We ran r2SCAN on monoclinic lead sesquioxide (P2₁/c) and found that its unit cell volume (Z = 4) is 314.0 Å³. We ran r2SCAN on rhombohedral cesium hexafluoroiodate(V) (R-3m) and found that its volume of the conventional unit cell (hexagonal axes, 24 atoms) is 475.6 Å³ and its volume per atom is 19.82 Å³. We ran PBE on GeSnO4 (Cmmm) and found that its unit cell volume is 133.9 Å³ and its number of atoms in the cell is 12. We ran r2SCAN on monoclinic strontium aluminate (C2) and found that its unit cell volume is 385.9 Å³ and its number of formula units Z is 4. We ran PBEsol on orthorhombic K₂TiCl₄Br₂ (Imm2) and found that its volume of the unit cell is 487.9 Å³ and its number of formula units Z is 2. When NbFe6Ge4Si2 (P6/mmm) is calculated with PBE, the volume of the unit cell (Z = 1) is 168.0 Å³. When hexagonal BaCuBi (P6₃/mmc) is calculated with r2SCAN, the cell volume V is 185.3 Å³, the number of atoms in the cell is 6 and the volume per atom is 30.89 Å³. When tetragonal ScHf₂Zn (I4/mmm) is calculated with r2SCAN, the volume of the conventional unit cell is 327.2 Å³ and the number of atoms in the cell is 16. When monoclinic LiSbSe₂ (C2/c) is calculated with HSE06, the unit cell volume (Z = 4) is 385.9 Å³. When hexagonal Ni₄BeB (P6₂22) is calculated with r2SCAN, the cell volume V (18 atoms) is 159.8 Å³. When antiperovskite Ce₃AlC is calculated with r2SCAN, the cell volume V is 123.9 Å³ and the number of formula units Z is 1. We ran r²SCAN+rVV10 on tetragonal Cs₂SrH₂F₂ (I4/mmm) and found that its unit cell volume (14 atoms) is 331.2 Å³ and its volume per atom is 23.66 Å³. We ran r²SCAN+rVV10 on trigonal Cu₃WSe₅ (P-3) and found that its volume of the conventional unit cell is 1452 Å³ and its number of atoms in the cell is 72. We ran r2SCAN on Na3FeO2 (C2/m) and found that its volume of the unit cell (Z = 4) is 428.4 Å³. We ran r2SCAN on LiRuAs (P4/nmm) and found that its cell volume V is 98.40 Å³ and its number of atoms in the cell is 6. We ran PBE on rhombohedral Sc₃AlO₆ (R3) and found that its cell volume V (hexagonal axes, Z = 3) is 330.5 Å³ and its volume per atom is 11.02 Å³. We ran r2SCAN on orthorhombic aluminium niobate (Cmc2₁) and found that its unit cell volume is 286.4 Å³, its number of formula units Z is 4 and its volume per atom is 11.94 Å³. We ran r²SCAN+rVV10 on tetragonal Rb₃TaS₄ (P-42₁c) and found that its unit cell volume is 510.6 Å³, its number of atoms in the cell is 16 and its volume per atom is 31.91 Å³. We ran SevenNet-l3i5 (machine-learned potential) on rhombohedral La₂SbTe (R-3m) and found that its cell volume V (hexagonal axes, 12 atoms) is 420.6 Å³. When monoclinic Li₃Mn₂F₇ (C2/c) is calculated with PBE+U, the unit cell volume is 562.1 Å³ and the number of atoms in the cell is 48. When orthorhombic Y₅Ni₁₀Cu₂ (Imm2) is calculated with r2SCAN, the cell volume V is 530.7 Å³, the number of formula units Z is 2 and the volume per atom is 15.61 Å³. When trigonal In₂AlAs₃ (P3m1) is calculated with PBE, the unit cell volume is 165.9 Å³ and the number of formula units Z is 1. We ran MACE-MPA-0 (machine-learned potential) on Pb5MgSe3Te3 (P3m1) and found that its cell volume V is 374.7 Å³ and its number of formula units Z is 1. We ran r2SCAN on rhombohedral ScInTe₂ (R-3m) and found that its cell volume V (hexagonal axes) is 370.0 Å³, its number of atoms in the cell is 12 and its volume per atom is 30.83 Å³. When rhombohedral LaAgO₂ (R-3m) is calculated with PET-OMAD-S (machine-learned potential), the unit-cell volume (hexagonal axes, Z = 3) is 226.4 Å³. When tetragonal LaCoIn₂Bi (P4/mmm) is calculated with PET-OMat-S (machine-learned potential), the unit cell volume is 131.2 Å³, the number of atoms in the cell is 5 and the volume per atom is 26.24 Å³. When PdAuSn2 (P-3m1) is calculated with PET-OMat-S (machine-learned potential), the unit cell volume is 88.64 Å³, the number of atoms in the cell is 4 and the volume per atom is 22.16 Å³. We ran HSE06 on Si3GeC4 (Cm) and found that its conventional cell volume (32 atoms) is 341.2 Å³ and its volume per atom is 10.66 Å³. When tetragonal Ti₃Ru (P4/mmm) is calculated with LDA, the unit-cell volume is 59.26 Å³ and the number of formula units Z is 1. We ran PBEsol on monoclinic Hf₆Ta₄AlGaC₄ (Cm) and found that its cell volume V is 503.8 Å³ and its number of formula units Z is 2. We ran r²SCAN+D3(BJ) on tetragonal In₄GaP₅ (I-4m2) and found that its conventional cell volume is 485.4 Å³ and its number of atoms in the cell is 20. We ran r²SCAN+rVV10 on Nb2O5 (C2/m) and found that its cell volume V is 182.6 Å³, its number of formula units Z is 2 and its volume per atom is 13.04 Å³.